First-principles data

- hexagonal Ba3ZrRu2O9 (No. 194): r2SCAN ρλ along the worst axis 157 ×10⁻¹⁶ Ω m², current spin polarization -95 %